Simulation summary

Tl$_2$Se$_2$O$_5$ [No. 1] by r2SCAN shifted to the HSE06 gap => refractive index in the long-wavelength limit 1.94, optical dielectric constant 3.78, real refractive index (589 nm) 2.00, long-wavelength refractive-index anisotropy 0.108, Δn(589 nm) 0.122, Abbe value 23